| Formula | Symmetry | Case | Theory | Result |
|---|---|---|---|---|
| B2 ScRu | Pm-3m | - | GGA-PBEsol | DOS within ~0.2 eV of E_F 0.903 states/eV per atom; average Fermi velocity 5.317 10⁵ m/s; free-carrier plasma energy averaged over all directions 7.551 eV; direction-averaged resistivity scaling figure of merit (ρ_0λ) 6.215 10⁻¹⁶ Ω m² |
| fluorite-type lanthanum dihydride | - | (001) plane strained biaxially by +1% | LDA | DOS within ~0.2 eV of E_F 0.325 states/eV per atom; average Fermi velocity 4.986 10⁵ m/s |
| WNbAlC | P-6m2 | - | r²SCAN | DOS within ~0.2 eV of E_F 0.366 states/eV per atom; Voigt–Reuss–Hill shear modulus 130.6 GPa; E_Hill 323.6 GPa; elastic stiffness c11 360.3 GPa; elastic stiffness c12 89.93 GPa; elastic stiffness c13 155.7 GPa |
| CsCl-type SiRu | Pm-3m | - | AM05 | DOS within ~0.2 eV of E_F 0.142 states/eV per atom |
| MoTiC2 | R-3m | - | GGA-PBEsol | DOS within ~0.2 eV of E_F 0.327 states/eV per atom; average Fermi velocity 5.374 10⁵ m/s |
| D022 tantalum trialuminide | I4/mmm | - | GGA-PBEsol | DOS within ~0.2 eV of E_F 0.155 states/eV per atom; average Fermi velocity 3.452 10⁵ m/s; free-carrier plasma energy averaged over all directions 1.974 eV; basal-plane Drude plasma energy ħω_p 1.938 eV; ħω_p,c 2.045 eV; direction-averaged resistivity scaling figure of merit (ρ_0λ) 49.69 10⁻¹⁶ Ω m² |
| HfC2 | P6/mmm | - | GGA-PBEsol | DOS within ~0.2 eV of E_F 0.273 states/eV per atom; average Fermi velocity 8.927 10⁵ m/s |
| AgS | C2/c | (010) facet, 8.5 Å thick film | GGA-PBE | DOS within ~0.2 eV of E_F 0.637 states/eV per atom |
| ZrRuN | P4/nmm | on the lattice of ZrWN | GGA-PBE | DOS within ~0.2 eV of E_F 0.793 states/eV per atom; spin polarization P close to the Fermi level 6.04 %; largest local magnetic moment (spin contribution) 0.471 μ_B |
| hcp elemental magnesium | P63/mmc | - | r²SCAN | DOS within ~0.2 eV of E_F 0.388 states/eV per atom; free-carrier plasma energy averaged over all directions 7.362 eV; basal-plane Drude plasma energy ħω_p 7.139 eV; ħω_p,c 7.790 eV; direction-averaged resistivity scaling figure of merit (ρ_0λ) 10.51 10⁻¹⁶ Ω m²; (ρλ)_ab 10.98 10⁻¹⁶ Ω m² |
| NbMo | Pm-3m | - | GGA-PBE | DOS within ~0.2 eV of E_F 0.604 states/eV per atom; free-carrier plasma energy averaged over all directions 8.207 eV; direction-averaged resistivity scaling figure of merit (ρ_0λ) 6.458 10⁻¹⁶ Ω m² |
| Nb2CN | P4/mmm | - | GGA-PBE | DOS within ~0.2 eV of E_F 0.429 states/eV per atom; average Fermi velocity 8.118 10⁵ m/s |
| AuGa2 | Fm-3m | - | r²SCAN | DOS within ~0.2 eV of E_F 0.293 states/eV per atom; average Fermi velocity 11.62 10⁵ m/s |
| Cu2Co3Ni3 | R-3m | P = 20 GPa | GGA-PBEsol | DOS within ~0.2 eV of E_F 1.223 states/eV per atom; spin polarization P close to the Fermi level -74.81 %; largest local magnetic moment (spin contribution) 1.789 μ_B |
| HfSiO | P4/nmm | - | GGA-PBEsol | DOS within ~0.2 eV of E_F 0.172 states/eV per atom; Voigt–Reuss–Hill shear modulus 118.5 GPa; E_Hill 294.5 GPa; elastic stiffness c11 330.9 GPa; elastic stiffness c12 119.4 GPa; elastic stiffness c13 90.21 GPa |
| HfZrCO | P3m1 | - | GGA-PBE | DOS within ~0.2 eV of E_F 0.247 states/eV per atom; average Fermi velocity 3.804 10⁵ m/s |